Calculated properties

compound  space group  method  magnetic moment per formula unit [μB]
Li₂Cd₂In  #160  DFT-PBEsol  0.00
CaW₂O₇  #36  DFT-r2SCAN  0.00
Hf2N2Te  I4/mmm  DFT-PBEsol  0.00
Cs₅Sr₂Sb₃  #139  DFT-PBE  0.00